Formula, Symmetry, Method, Result
rhombohedral AlO3H3, R3c, r2SCAN+rVV10, volume of the conventional unit cell (hexagonal axes) 283.5 Å³; number of atoms in the cell 42
hexagonal LaCl3, P63/m, r²SCAN, volume of the conventional unit cell 216.0 Å³; number of formula units Z 2
In2Ga3Sb5, I-4m2, HSE, volume of the conventional unit cell 626.5 Å³; number of atoms in the cell 20
orthorhombic Ti2GeO6, C222, GGA-PBEsol, volume of the conventional unit cell 338.1 Å³; number of formula units Z 2
orthorhombic Al9Nb2Ti, Fmmm, r²SCAN, volume of the conventional unit cell (48 atoms) 755.4 Å³
orthorhombic In2CdBr4, Pbam, HSEsol, volume of the conventional unit cell 448.8 Å³; number of atoms in the cell 14
monoclinic SiO2, C2/m, r²SCAN, volume of the conventional unit cell (84 atoms) 1544 Å³
trigonal Cu2Ni7, P-31m, r²SCAN, volume of the conventional unit cell (Z = 1) 96.21 Å³
tetragonal CuZrMg2, I4/mmm, HSE, volume of the conventional unit cell 307.9 Å³; number of formula units Z 4; volume per atom 19.24 Å³
cubic CoCa4, Pm-3m, LDA, volume of the conventional unit cell 152.0 Å³; number of formula units Z 1; volume per atom 30.41 Å³
tetragonal Ni3NbTa, P4mm, PET-OMat-S (machine-learned potential), volume of the conventional unit cell 138.0 Å³; number of formula units Z 2
tetragonal NbO2, I41/amd, r²SCAN, volume of the conventional unit cell 141.8 Å³; number of atoms in the cell 12
tetragonal Ag4TeSe, P4mm, GGA-PBEsol, volume of the conventional unit cell 146.1 Å³; number of formula units Z 1
cubic Mg2Ca, Fd-3m, r²SCAN, volume of the conventional unit cell (Z = 8) 677.0 Å³; volume per atom 28.21 Å³
tetragonal PbSnCs2F6, P4/mmm, GGA-PBEsol, volume of the conventional unit cell (Z = 1) 215.0 Å³
tetragonal Al5AuZr, P4/mmm, r2SCAN-L, volume of the conventional unit cell 124.0 Å³; number of formula units Z 1